At the r2SCAN+rVV10 level, GeIr2Se5 (space group P2/m, No. 10) shows an E_hull of 0.0 meV per atom, a cohesive energy of the solid of 4.55 eV/atom, a mass density of 8.29 g/cm³ and a SOC-corrected formation energy of -0.445 eV/atom.
According to r2SCAN+rVV10, antimony oxysulfide (space group Cmc2_1, No. 36) has an E_hull of 102 meV per atom, a cohesive energy of the solid of 3.52 eV/atom, a mass density of 5.03 g/cm³ and a SOC-corrected formation energy of -0.586 eV/atom. Measurements on Sb2OS2 (kermesite, P-1) find a density of 4.6 g/cm³.
According to r2SCAN+rVV10, K2CeErSe4 (space group P2/m) (remark: 4f levels left out) has an E_hull of 10 meV per atom, a mass density of 4.94 g/cm³ and a total magnetic moment without the Er 4f contribution of 1 μB per formula unit.
According to DFT-r2SCAN, Cs2Eu(CO3)2 (space group R-3m) has an E_hull of 12 meV per atom, a cohesive energy of the solid of 5.36 eV/atom and a mass density of 4.68 g/cm³.
At the DFT-r2SCAN level, GaGeO3 (space group P-31m, No. 162) shows an E_hull of 44 meV per atom, a cohesive energy of the solid of 4.87 eV/atom and a mass density of 5.08 g/cm³.
According to r2SCAN+U+rVV10, Tl2SrFeCl6 (space group P21/c) has an E_hull of 45 meV per atom, a mass density of 4.62 g/cm³ and a SOC-corrected formation energy of -1.625 eV/atom.
According to r2SCAN+rVV10, CsLiBaI4 (space group P2_1/m, No. 11) has an E_hull of 22 meV per atom, a cohesive energy of the solid of 3.28 eV/atom, a mass density of 4.35 g/cm³ and a SOC-corrected formation energy of -1.775 eV/atom.
According to r2SCAN+rVV10, AgF2 (space group Immm) has an E_hull of 49 meV per atom, a cohesive energy of the solid of 2.94 eV/atom and a mass density of 5.93 g/cm³. As measured, AgF2 (Pbca) has a density of 5.942 g/cm³ (293 K).
According to DFT-r2SCAN, Ba2BN2H (space group Pnma, No. 62) has an E_hull of 0.0 meV per atom, a cohesive energy of the solid of 4.77 eV/atom and a mass density of 4.44 g/cm³.
At the DFT-r2SCAN level, RhP3O9 (space group P-1, No. 2) shows an E_hull of 0.0 meV per atom, a cohesive energy of the solid of 5.17 eV/atom and a mass density of 3.13 g/cm³.
According to r2SCAN+rVV10, CsRbGeOSe2 (space group P-1, No. 2) has an E_hull of 1 meV per atom, a cohesive energy of the solid of 3.71 eV/atom and a mass density of 4.06 g/cm³.
At the r2SCAN+U level, Ba3CoO4 (space group C2/c, No. 15) shows an E_hull of 17 meV per atom and a mass density of 5.96 g/cm³.
According to DFT-r2SCAN, Fr3K(SeO3)2 (space group P-3m1, No. 164) has an E_hull of 0.0 meV per atom, a mass density of 5.45 g/cm³ and a SOC-corrected formation energy of -1.556 eV/atom.
According to DFT-r2SCAN, CuMn(PO4)2 (space group P2_1/m, No. 11) has an E_hull of 48 meV per atom, a cohesive energy of the solid of 5.01 eV/atom and a mass density of 3.99 g/cm³.
According to r2SCAN+rVV10, alpha-cadmium indium selenide has an E_hull of 0.0 meV per atom, a cohesive energy of the solid of 3.20 eV/atom and a mass density of 5.46 g/cm³. As measured, CdIn2Se4 (P-42m) has a density of 5.54 g/cm³ (tetragonal pseudocubic).
According to r2SCAN+rVV10, C16H16N2O4S (space group P2_1, No. 4) has an E_hull of 293 meV per atom, a cohesive energy of the solid of 4.88 eV/atom and a mass density of 1.52 g/cm³.